| Crystal | Space group | Theory | Result |
|---|---|---|---|
| La2MgSiO6 | R-3 | r²SCAN | pressure coefficient of the band gap dE_g/dP -7.6 meV/GPa; calculated V(dE_g/dV) 1.37 eV; calculated derivative of the smallest direct gap with respect to ln V 1.97 eV; K 181 GPa |
| Ca4FeNi2C5 | C2/m | r²SCAN | pressure coefficient of the band gap dE_g/dP 10.1 meV/GPa; calculated V(dE_g/dV) -0.81 eV; calculated derivative of the smallest direct gap with respect to ln V -0.91 eV; d ln M/d ln V 0.65; K 79.9 GPa |
| double perovskite NaBa2IO6 | - | r²SCAN | pressure coefficient of the band gap dE_g/dP 52.1 meV/GPa; calculated V(dE_g/dV) -4.57 eV; calculated derivative of the smallest direct gap with respect to ln V -4.57 eV; K 87.7 GPa |
| Al2SeO6 | Pnnm | r²SCAN | pressure coefficient of the band gap dE_g/dP 39.6 meV/GPa; calculated V(dE_g/dV) -6.67 eV; calculated derivative of the smallest direct gap with respect to ln V -6.67 eV; K 168 GPa |